First-principles data

Q: What does DFT-r2SCAN give for Y6GeP2Se3 (space group C2/m)?
A: The volume is 24 Å³ per atom.

Q: What does r²SCAN with HSE06 band edges give for the point defect Mg_Li in LiBeP (space group P4/nmm)?
A: The (1+/0) level relative to the valence band maximum is 1.75 eV and the (1+/0) level's depth below the conduction band minimum is 0.02 eV.

Task: estimate the DFT-HSE06 result for LaMo3(BO3)4 (space group R32).
Answer: high-frequency dielectric constant 3.76, real part of the refractive index 1.94, refractive index anisotropy (Δn) 0.067, normal-incidence reflectance below the band gap 0.102 and optical polarizability 25.9 Å³ per formula unit

Q: What does DFT-r2SCAN give for ZnTiAs2O6 (space group Cm)?
A: The electron effective mass for density of states calculations is 4.8 m_e, the conduction-band effective DOS at room temperature is 2.7e+20 cm^-3, the energy offset of the second conduction band from the first is 0.18 eV, the effective hole mass is 8.1 m_e, the density-of-states mass m_d* for holes is 18 m_e and the N_v at room temperature is 2e+21 cm^-3.

Q: What does DFT-r2SCAN give for Ni6SiS2 (space group I4mm)?
A: The shortest Ni–S distance is 2.12 angstrom, the shortest Ni–Si distance is 2.43 angstrom and the Ni–Ni nearest-neighbor distance is 2.45 angstrom.

Task: estimate the DFT-r2SCAN result for HfTa2Ga (space group Cmcm).
Answer: unscreened Drude plasma frequency ħω_p 4.30 eV, minimum unscreened ħω_p over polarizations 2.83 eV, lowest plasmon energy ħω_pl 19.27 eV, localised surface plasmon Q factor (−ε_1/ε_2) for 633 nm light 0.22, solar absorptance α_s (opaque) 40 % and daylight transmittance of a 10 nm film 28 %

Q: What does DFT-r2SCAN give for HfRhAu (space group P4/nmm) (remark: metallic, and in good metals electrons carry most of the heat)?
A: The B/G ratio is 3.80, the speed of sound (longitudinal) is 3.94 km/s, the v_t is 1.74 km/s, the mean acoustic wave velocity is 1.96 km/s, the θ_Debye is 226 K and the lower limit of lattice thermal conductivity is 0.62 W/m-K.

Task: estimate the r²SCAN+rVV10 result for Fm-3m Na2Se(111) on Pm-3m BaSnO3(110).
Answer: work of separation W_sep 0.498 J m-2, shortest nearest-neighbour distance across the interface 2.19 angstrom and interfacial dipole -0.946 eV

Q: What does DFT-r2SCAN give for ScNi2In (space group Pmma)?
A: The magnitude of the In quadrupole coupling constant is 112 MHz and the highest In NQR frequency is 18.3 MHz.

Q: What does Meep, on r²SCAN give for RuIr4 (space group I4/m)?
A: The wire-grid extinction ratio (ER) at λ = 365 nm is 34.0 dB and the wire-grid transmittance T at λ = 365 nm is 75 %.

Task: estimate the DFT-PBEsol result for Ti15Si9C (space group P63mc).
Answer: superconducting energy gap 0.027 meV, London penetration depth λ_L 110 nm, coherence length in the superconducting state 1200 nm, phonon-enhanced Sommerfeld coefficient 50 mJ/(K² mol of formula units), N_↑(E_F) + N_↓(E_F) 0.62 per eV per atom and intraband plasma frequency Ω_p 2.1 eV

Q: What does DFT-r2SCAN give for Ti4PdPt3Ge4 (space group P-43m)?
A: The Δn (n_e − n_o) is 0.000.

Q: What does PBEsol + spin-orbit coupling give for RhPtSb2 (space group P-3m1)?
A: The intraband plasma frequency Ω_p is 5.9 eV, the root mean square electron velocity on the Fermi surface is 0.76 ×10⁶ m/s, the N_↑(E_F) + N_↓(E_F) is 0.46 per eV per atom, the λ is 0.66, the transport electron-phonon coupling constant is 0.66 and the phonon energy at 50% of the integrated transport EPC strength λ_tr is 8.1 meV.

Task: estimate the DFT-PBEsol result for Zn2Ni3Si (space group R-3m).
Answer: single-crystal elastic constant C33 326.9 GPa, single-crystal elastic constant C44 78.53 GPa, polycrystalline Poisson's ratio ν (Hill average) 0.301, polycrystalline longitudinal sound velocity 5.970 km/s, polycrystalline transverse sound velocity 3.184 km/s and elastic Debye temperature θ_D 464.3 K

Q: What does r²SCAN, from the optical spectrum give for SmTh3Sn12 (space group P4/mmm)?
A: The intraband plasma frequency is 6.28 eV.

Task: estimate the BEEF-vdW result for a (10-10) film of CoNiGe (about 11 Å thick (on the ordered crystal's own axes), with Pt for the outermost Co).
Answer: density of states N(E) averaged over approximately E_F ± 0.2 eV 0.863 states/eV per atom, spin polarization near the Fermi level -12.59 % and largest atomic spin magnetic moment 0.648 μ_B

Q: What does DFT-r2SCAN give for Cs2LiNd(BO3)2 (space group Pbcm)?
A: The single-crystal elastic constant C11 is 93.9 GPa, the single-crystal elastic constant C12 is 32.8 GPa, the single-crystal elastic constant C13 is 39.8 GPa, the single-crystal elastic constant C22 is 100 GPa, the single-crystal elastic constant C23 is 35.2 GPa and the single-crystal elastic constant C33 is 116 GPa.

Q: What does DFT-r2SCAN give for La2Pd3AgZn4 (space group P-4m2)?
A: The λ_dip (reflectance) is 390 nm and the dip reflectance is 44 %.

Q: What does r²SCAN+U+rVV10 give for Cs2CoBr4Cl2 (space group Immm)?
A: The saturation magnetic polarisation J_s is 0.050 T and the Fermi-level spin polarization is 47 %.

Q: What does HSE06 + spin-orbit coupling give for free carriers (electrons) in cubic trisodium bismuthide?
A: The Seebeck coefficient S at T = 900 K and doping concentration 1e+18 cm⁻³ is -89 uV/K, the Seebeck coefficient S at T = 900 K and doping concentration 1e+19 cm⁻³ is -114 uV/K and the Seebeck coefficient S at T = 900 K and doping concentration 1e+20 cm⁻³ is -135 uV/K.

Task: estimate the DFT-HSE06 result for RhNi2Zn3 (space group P4/mmm).
Answer: density of states N(E) averaged over approximately E_F ± 0.2 eV 0.238 states/eV per atom

Q: What does r²SCAN + spin-orbit coupling give for electrons in (NH4)2NaAlF6 (space group Fm-3m)?
A: The Seebeck coefficient S at T = 900 K and doping concentration 1e+18 cm⁻³ is -556 uV/K, the Seebeck coefficient S at T = 900 K and doping concentration 1e+19 cm⁻³ is -359 uV/K and the Seebeck coefficient S at T = 900 K and doping concentration 1e+20 cm⁻³ is -174 uV/K.

Q: What does HSE06 + spin-orbit coupling give for free carriers (electrons) in InSb2S4F (space group C2/m)?
A: The Seebeck coefficient S at T = 600 K and doping concentration 1e+18 cm⁻³ is -514 uV/K, the Seebeck coefficient S at T = 600 K and doping concentration 1e+19 cm⁻³ is -319 uV/K, the Seebeck coefficient S at T = 600 K and doping concentration 1e+20 cm⁻³ is -143 uV/K and the Seebeck coefficient S at T = 600 K and doping concentration 1e+21 cm⁻³ is -58 uV/K.

Q: What does DFT-r2SCAN give for Hf3Pt4Si4 (space group Immm)?
A: The hafnium 5d density of states at the Fermi energy per eV per hafnium atom is 0.29, the platinum 5d density of states at the Fermi energy per eV per platinum atom is 0.13 and the silicon 3p density of states at the Fermi energy per eV per silicon atom is 0.077.